When Al5As3Se3 in Cm is calculated with r2SCAN+rVV10, the unit cell volume is 518.1 Å³ and the number of atoms in the cell is 22.

When orthorhombic Li2H6SO3 in Amm2 is calculated with HSE06+D3, the unit cell volume is 214.7 Å³ and the number of atoms in the cell is 24.

We ran r2SCAN+rVV10 on triclinic K2Cd(SeO4)2·2H2O in P-1 and found that its unit cell volume (Z = 2) is 483.4 Å³ and its volume per atom is 12.72 Å³.

We ran PBEsol on hexagonal KGeSb in P63mc and found that its unit cell volume (6 atoms) is 188.1 Å³ and its volume per atom is 31.35 Å³.

We ran TM on rhombohedral silver lead tin chloride Ag2PbSnCl6 in R3 (remark: doubtful: it relaxed to a cell whose proportions differ from the given one's by over 8%) and found that its unit cell volume (hexagonal axes) is 788.1 Å³ and its number of atoms in the cell is 30.

When orthorhombic Al20Gd11SbO48 in F222 is calculated with r2SCAN, the unit cell volume (Z = 4) is 3552 Å³.

We ran LDA on CdI2-type MgI2 in P-3m1 and found that its unit cell volume (Z = 1) is 96.22 Å³.

When monoclinic palladium boride Pd6B in C2/c is calculated with r2SCAN+rVV10, the unit cell volume is 387.0 Å³, the number of atoms in the cell is 28 and the volume per atom is 13.82 Å³.

When orthorhombic Ta5Ru intermetallic in Cmmm is calculated with HISS, the unit cell volume is 205.0 Å³ and the number of atoms in the cell is 12.

When rhombohedral ordered Ga1.5Al0.5O3 in R3 is calculated with PBE, the unit cell volume (hexagonal axes) is 295.4 Å³ and the number of atoms in the cell is 30.

We ran r2SCAN+rVV10 on tetragonal Mg4TeSe3 in P4/nmm and found that its unit cell volume is 349.4 Å³ and its number of formula units Z is 2.

We ran r2SCAN+D3(BJ)-ATM on Mg3Cd2O5 in C2/m and found that its unit cell volume is 215.9 Å³ and its number of formula units Z is 2.

When WSnSe4 in Pmn21 is calculated with rev-vdW-DF2, the unit cell volume is 294.7 Å³, the number of formula units Z is 2 and the volume per atom is 24.56 Å³.

When CuGaSe2 in Pna21 is calculated with r2SCAN, the unit cell volume is 349.3 Å³ and the number of atoms in the cell is 16.

When trigonal SiC in P3m1 is calculated with PBEsol, the unit cell volume is 103.5 Å³ and the number of atoms in the cell is 10.

When tetragonal thallium cadmium titanium oxide Tl2CdTiO4 in I-4 is calculated with LDA, the unit cell volume is 280.5 Å³ and the number of atoms in the cell is 16.